orthorhombic WTe2 (No. 31) was studied in AM05 (remark: it relaxed far from the starting structure), where its volume of the unit cell equals 489.5 Å³ and its number of formula units Z equals 4.

Within r2SCAN+rVV10, TaPt6Sn (P4/mmm) is found to have a volume of the unit cell of 126.8 Å³ and a number of formula units Z of 1.

Within r2SCAN+rVV10, SnMoSe5 (P1) is found to have a volume of the unit cell (Z = 8) of 1455 Å³.

Within GGA-PBEsol, cubic TaTiFe4 (No. 216) is found to have a volume of the unit cell (Z = 4) of 294.8 Å³.

La2PdIrIn4 (Amm2) was studied in BEEF-vdW, where its volume of the unit cell equals 391.2 Å³ and its number of formula units Z equals 2.

Within MACE-MPA-0 (machine-learned potential), monoclinic Mn3VAl2B4 (No. 8) is found to have a volume of the unit cell of 186.8 Å³ and a number of formula units Z of 2.

Ba3As2P (P-62m) was studied in r2SCAN+rVV10, where its volume of the unit cell (12 atoms) equals 417.1 Å³ and its volume per atom equals 34.76 Å³.

rhombohedral ordered Na0.5Li0.5TaO3 (No. 146) was studied in GGA-PBEsol, where its volume of the unit cell (hexagonal axes) equals 339.9 Å³ and its number of atoms in the cell equals 30.